O6SiTi2 in P-1, No. 2; DFT-r2SCAN; density: 3.76 g/cm³; energy above competing phases: 56 meV/atom; cohesive energy: 6.62 eV/atom
Rb2Mo3O10 in Pnma; DFT-r2SCAN (remark: without LO-TO splitting); top optical phonon: 992 cm⁻¹
δ-Al3Ni2 in P-3m1, No. 164; DFT-PBEsol; lattice constant a: 3.998 Å; lattice constant c: 4.872 Å; density: 4.884 g/cm³; mean distance to the nearest neighbour: 2.419 Å; shortest distance from Ni to its first shell of neighbours: 2.415 Å; longest distance from Ni to its first shell of neighbours: 2.709 Å [experiment: a = 4.04, c = 4.9 Å (D5_13 type), density = 4.9 g/cm³]
sulvanite-type copper tantalum selenide; DFT-HSE06; net moment: 0.00 μB per atom